{"formula": "Ca3MnAsF5", "sg": "P6_3mc, no. 186", "xc": "r²SCAN+U", "volume of the unit cell [Å³]": 321.0, "number of atoms in the cell": 20}
{"formula": "PbZn3O4", "sg": "P-4m2, no. 115", "xc": "HSE06", "volume of the unit cell [Å³]": 110.9, "number of atoms in the cell": 8}
{"formula": "C4N5S3", "sg": "P-1", "xc": "HSE06+D3(BJ)", "volume of the unit cell [Å³]": 325.0, "number of formula units Z": 2, "volume per atom [Å³]": 13.54}
{"formula": "In2Ga3AlP2As4", "sg": "P1", "xc": "PBEsol", "volume of the unit cell (12 atoms) [Å³]": 281.2}
{"formula": "CaYAu2Li2", "sg": "Cm, no. 8", "xc": "r²SCAN", "volume of the unit cell (Z = 2) [Å³]": 254.0}
{"formula": "Al2Ga2PAsSb2", "sg": "Amm2, no. 38", "xc": "HSE06", "volume of the unit cell [Å³]": 403.0, "number of formula units Z": 2}
{"formula": "AlGaSbAs", "sg": "Cmmm, no. 65", "xc": "HSE06", "volume of the unit cell [Å³]": 437.6, "number of formula units Z": 4}
{"formula": "Y2S2BrI", "sg": "Pmm2, no. 25", "xc": "PET-OMat-S+D3(BJ) (machine-learned potential)", "volume of the unit cell (6 atoms) [Å³]": 185.2}
{"formula": "YIn2GaN4", "sg": "I4/mmm, no. 139", "xc": "PBEsol", "volume of the unit cell [Å³]": 197.8, "number of atoms in the cell": 16}
{"formula": "AgNO3 (silver nitrate)", "sg": "R3m, no. 160", "xc": "PBE", "volume of the unit cell (hexagonal axes) [Å³]": 200.4, "number of atoms in the cell": 15}
{"formula": "TiN (titanium nitride)", "xc": "LDA", "volume of the unit cell [Å³]": 72.97, "number of atoms in the cell": 8, "volume per atom [Å³]": 9.121}
{"formula": "Hg2Zn3S2Se3", "sg": "Imm2, no. 44", "xc": "r²SCAN", "volume of the unit cell (20 atoms) [Å³]": 477.7, "volume per atom [Å³]": 23.88}
{"formula": "Cu2GeSTeSe", "sg": "P2_1, no. 4", "xc": "PBE0-1/3+SOC", "volume of the unit cell [Å³]": 266.8, "number of atoms in the cell": 12}
{"formula": "Cs3VO4 (cesium orthovanadate)", "sg": "Pnma, no. 62", "xc": "HSE06", "volume of the unit cell (Z = 4) [Å³]": 764.5, "volume per atom [Å³]": 23.89}
{"formula": "Sr2ZrGeS5", "sg": "Cmc21", "xc": "r²SCAN", "volume of the unit cell [Å³]": 886.3, "number of atoms in the cell": 36}
{"formula": "Hf2CSi", "sg": "Imm2, no. 44", "xc": "SevenNet-0 (machine-learned potential)", "volume of the unit cell (Z = 2) [Å³]": 117.4, "volume per atom [Å³]": 14.68}